{"formula": "AlB2N3", "sg": "I-4m2, no. 119", "case": "+0.5% biaxial strain in the (001) plane", "xc": "DFT-PBEsol", "energy relative to the unstrained cell [meV/atom]": 0.624, "mean in-plane stress, positive in tension [GPa]": 3.007}
{"formula": "Po3AsP", "sg": "P2/c, no. 13", "case": "+1.5% biaxial strain in the (100) plane", "xc": "SCAN+rVV10", "energy relative to the unstrained cell [meV/atom]": 1.759, "mean in-plane stress, positive in tension [GPa]": 0.656}
{"formula": "SnGeSeTe", "sg": "Pm, no. 6", "case": "+3% biaxial strain in the (001) plane, other dimensions held", "xc": "DFT (LDA)", "energy relative to the unstrained cell [meV/atom]": 11.92, "mean in-plane stress, positive in tension [GPa]": 2.269}
{"formula": "Sc3CoGa3Ge2", "sg": "P-62m, no. 189", "case": "-0.75% uniaxial strain along [1-100]", "xc": "PET-MAD-S 1.6 (machine-learned potential)", "energy relative to the unstrained cell [meV/atom]": 0.477, "uniaxial stress, positive in tension [GPa]": -1.194}
{"formula": "CaPdAl6", "sg": "P4/mmm", "case": "-0.8% biaxial strain in the (001) plane", "xc": "MACE-MPA-0 (machine-learned potential)", "energy relative to the unstrained cell [meV/atom]": 0.782, "mean in-plane stress, positive in tension [GPa]": -0.809}
{"formula": "tetragonal InTe", "sg": "I4/mcm", "case": "-1.6% biaxial strain in the (100) plane", "xc": "DFT-r2SCAN", "energy relative to the unstrained cell [meV/atom]": 2.688, "mean in-plane stress, positive in tension [GPa]": -0.840}
{"formula": "Pb4SnSe3Te2", "sg": "I4mm", "case": "+1% biaxial strain in the (001) plane", "xc": "PET-OMAD-S (machine-learned potential)", "energy relative to the unstrained cell [meV/atom]": 2.232, "mean in-plane stress, positive in tension [GPa]": 1.151}
{"formula": "MgZn3O4", "sg": "I-42m, no. 121", "case": "+1% uniaxial strain along [100], other dimensions held", "xc": "DFT-r2SCAN", "energy relative to the unstrained cell [meV/atom]": 0.586, "uniaxial stress, positive in tension [GPa]": 1.715}
{"formula": "ZrMoSn2S8", "sg": "C2/m, no. 12", "case": "+2.4% uniaxial strain along [100], other dimensions held", "xc": "PET-MAD-S 1.6 (machine-learned potential)", "energy relative to the unstrained cell [meV/atom]": 3.710, "uniaxial stress, positive in tension [GPa]": 2.104}
{"formula": "RbScTe2", "sg": "P63/mmc, no. 194", "case": "-0.8% biaxial strain in the (0001) plane", "xc": "PET-OMAD-S (machine-learned potential)", "energy relative to the unstrained cell [meV/atom]": 0.769, "mean in-plane stress, positive in tension [GPa]": -0.472}
{"formula": "Si5Ge4Sn", "sg": "Imm2, no. 44", "case": "-1.2% uniaxial strain along [001]", "xc": "DFT-r2SCAN", "energy relative to the unstrained cell [meV/atom]": 1.144, "uniaxial stress, positive in tension [GPa]": -1.300}
{"formula": "Si2CSn", "sg": "Fmm2", "case": "+3% biaxial strain in the (010) plane", "xc": "DFT-PBEsol", "energy relative to the unstrained cell [meV/atom]": 20.11, "mean in-plane stress, positive in tension [GPa]": 5.668}
{"formula": "RuIn3", "sg": "P42/mnm, no. 136", "case": "+2.4% uniaxial strain along [110], other dimensions held", "xc": "DFT-PBEsol", "energy relative to the unstrained cell [meV/atom]": 6.689, "uniaxial stress, positive in tension [GPa]": 3.933}
{"formula": "trirutile-type MgTa2O6", "case": "+1.6% uniaxial strain along [110], other dimensions held", "xc": "DFT-PBEsol", "energy relative to the unstrained cell [meV/atom]": 3.440, "uniaxial stress, positive in tension [GPa]": 5.929}
{"formula": "Hg3GeO4", "sg": "P1, no. 1", "case": "-0.75% biaxial strain in the (100) plane", "xc": "r2SCAN+D3(BJ)", "energy relative to the unstrained cell [meV/atom]": 0.777, "mean in-plane stress, positive in tension [GPa]": -0.736}
{"formula": "Sc2MnCuSi4", "sg": "Amm2", "case": "+2.4% biaxial strain in the (001) plane, other dimensions held", "xc": "CHGNet 0.3.0 (machine-learned potential)", "energy relative to the unstrained cell [meV/atom]": 12.70, "mean in-plane stress, positive in tension [GPa]": 5.492}
{"formula": "Cu3CS4", "sg": "I-42m, no. 121", "case": "-1% uniaxial strain along [001]", "xc": "DFT-PBEsol", "energy relative to the unstrained cell [meV/atom]": 0.315, "uniaxial stress, positive in tension [GPa]": -0.733}
{"formula": "Ba3Lu4O9", "sg": "R32", "case": "+1.8% shear strain between [11-20] and [1-100]", "xc": "DFT-r2SCAN", "energy relative to the unstrained cell [meV/atom]": 1.014, "shear stress [GPa]": 1.118}
{"formula": "Mg2ZnN2", "sg": "I4/mmm, no. 139", "case": "-3.6% biaxial strain in the (100) plane, other dimensions held", "xc": "DFT (LDA)", "energy relative to the unstrained cell [meV/atom]": 38.15, "mean in-plane stress, positive in tension [GPa]": -15.88}
{"formula": "MnO2", "sg": "Pnnm", "case": "+1% biaxial strain in the (001) plane", "xc": "PET-OMat-S (machine-learned potential)", "energy relative to the unstrained cell [meV/atom]": 1.964, "mean in-plane stress, positive in tension [GPa]": 3.162}
{"formula": "MnRhCoSi", "sg": "F-43m, no. 216", "case": "-3% biaxial strain in the (001) plane, other dimensions held", "xc": "MACE-MPA-0 (machine-learned potential)", "energy relative to the unstrained cell [meV/atom]": 32.66, "mean in-plane stress, positive in tension [GPa]": -15.06}
{"formula": "Pb3SnS4", "sg": "C2/c, no. 15", "case": "-1% uniaxial strain along [001]", "xc": "N12", "energy relative to the unstrained cell [meV/atom]": 0.572, "uniaxial stress, positive in tension [GPa]": -0.635}
{"formula": "GeSe", "sg": "P63/mmc, no. 194", "case": "-1.2% biaxial strain in the (10-10) plane", "xc": "MACE-MPA-0 (machine-learned potential)", "energy relative to the unstrained cell [meV/atom]": 2.394, "mean in-plane stress, positive in tension [GPa]": -1.391}
{"formula": "InAl2N3", "sg": "P3m1, no. 156", "case": "+1.5% biaxial strain in the (10-10) plane", "xc": "DFT-r2SCAN", "energy relative to the unstrained cell [meV/atom]": 6.043, "mean in-plane stress, positive in tension [GPa]": 5.283}